Calculated properties

Formula & Symmetry & Theory & Mean distance d_avg of the 6 nearest atoms from the Cd site [Å] \\
\hline
strontium cadmium oxide (Sr5CdO6) & C2/m & r²SCAN & 2.501 \\